First-principles data

According to r²SCAN+rVV10, Cl$_{15}$PtZr$_6$ (Im$\bar{3}$m, no. 229) has a D(E$_F$) with spin-orbit interaction of 0.46 per eV per atom and an E$_{coh}$ (SOC) of 4.76 eV atom⁻¹.
According to DFT-r2SCAN, Ir$_5$Nb$_2$Rh (Pbam, no. 55) has a D(E$_F$) with spin-orbit interaction of 0.33 per eV per atom and an E$_{coh}$ (SOC) of 6.90 eV atom⁻¹.
According to DFT-r2SCAN, Nb$_6$PdTa$_5$ (Immm, no. 71) has a D(E$_F$) with spin-orbit interaction of 0.97 per eV per atom.
At the DFT-r2SCAN level, Ga$_3$Pt$_4$Sr$_2$Zr (P$\bar{4}$m2, no. 115) shows a D(E$_F$) with spin-orbit interaction of 0.66 per eV per atom.
At the DFT-r2SCAN level, Ge$_6$TaV$_2$ (C222, no. 21) shows a D(E$_F$) with spin-orbit interaction of 0.38 per eV per atom.
According to r²SCAN+rVV10, Bi$_3$CaPd$_4$Sr$_2$ (P$\bar{4}$m2, no. 115) has a D(E$_F$) with spin-orbit interaction of 0.47 per eV per atom.
According to DFT-r2SCAN, AlAu$_6$La$_2$ (P$\bar{3}$m1, no. 164) has a D(E$_F$) with spin-orbit interaction of 0.39 per eV per atom.
According to DFT-r2SCAN, AlNb$_5$Ta$_2$ (I4/mmm, no. 139) has a D(E$_F$) with spin-orbit interaction of 1.18 per eV per atom and an E$_{coh}$ (SOC) of 6.36 eV atom⁻¹.
At the DFT-r2SCAN level, Mn$_3$Pt$_{12}$Zr (P4/mmm, no. 123) shows a D(E$_F$) with spin-orbit interaction of 0.69 per eV per atom and an E$_{coh}$ (SOC) of 5.46 eV atom⁻¹.
At the DFT-r2SCAN level, Y3SnN (Cmcm) shows a D(E$_F$) with spin-orbit interaction of 0.55 per eV per atom.
According to r²SCAN+U+rVV10, BrCs$_2$I$_5$Mo (I4mm, no. 107) has a D(E$_F$) with spin-orbit interaction of 0.60 per eV per atom.
At the DFT-r2SCAN level, Fe$_2$IrPd$_2$Pt$_2$ (C2/m, no. 12) shows a D(E$_F$) with spin-orbit interaction of 0.68 per eV per atom.
At the DFT-r2SCAN level, NbPt$_9$V$_2$ (P4/mmm, no. 123) shows a D(E$_F$) with spin-orbit interaction of 0.54 per eV per atom and an E$_{coh}$ (SOC) of 5.71 eV atom⁻¹.
At the DFT-r2SCAN level, Hf3MoC4 (R-3m) shows a D(E$_F$) with spin-orbit interaction of 0.22 per eV per atom.
At the DFT-r2SCAN level, As$_3$Ir$_4$La$_2$Sc (P$\bar{4}$m2, no. 115) shows a D(E$_F$) with spin-orbit interaction of 0.45 per eV per atom.
According to r²SCAN+rVV10, Bi$_3$PdSr (Pmn2$_1$, no. 31) has a D(E$_F$) with spin-orbit interaction of 0.49 per eV per atom.
At the DFT-r2SCAN level, AuCuInPd (Pmmm, no. 47) shows a D(E$_F$) with spin-orbit interaction of 0.38 per eV per atom.
At the DFT-r2SCAN level, Ba$_2$Ir$_3$RhSn$_4$ (P$\bar{4}$m2, no. 115) shows a D(E$_F$) with spin-orbit interaction of 0.62 per eV per atom.
According to DFT-r2SCAN, Bi$_2$Mg$_2$Pd$_3$ (R3m, no. 160) has a D(E$_F$) with spin-orbit interaction of 0.39 per eV per atom.
At the DFT-r2SCAN level, Ca$_2$Ir$_3$O$_8$ (R$\bar{3}$m, no. 166) shows a D(E$_F$) with spin-orbit interaction of 0.43 per eV per atom and an E$_{coh}$ (SOC) of 5.20 eV atom⁻¹.
At the r²SCAN+rVV10 level, Ca$_5$Sb$_4$ (Cmce, no. 64) shows a D(E$_F$) with spin-orbit interaction of 0.06 per eV per atom.
At the DFT-r2SCAN level, Cr$_2$Ga$_4$Hf (I4/mmm, no. 139) shows a D(E$_F$) with spin-orbit interaction of 0.24 per eV per atom.
According to DFT-r2SCAN, BiMg$_2$Rh$_3$ (P$\bar{3}$m1, no. 164) has a D(E$_F$) with spin-orbit interaction of 0.39 per eV per atom.
According to DFT-r2SCAN, CoGe$_4$Pt$_3$ (Pm, no. 6) has a D(E$_F$) with spin-orbit interaction of 0.24 per eV per atom.